Computed values

With r²SCAN+rVV10, we obtain for orthorhombic C₈H₄IO₃Re in P2₁2₁2₁ a cell volume (68 atoms) of 950.6 Å³.
With HSE, we obtain for triclinic ordered LaSe₁.₇₅S₀.₂₅ in P1 a cell volume of 307.4 Å³ and a number of atoms in the cell of 12.
Calculations on tetragonal GaCuSi₂N₄ in I-4 with r²SCAN yield a cell volume (16 atoms) of 160.5 Å³.
Calculations on monoclinic Mn₂K₂O₃ in P2₁/c with PBE+U yield a cell volume (Z = 2) of 235.2 Å³.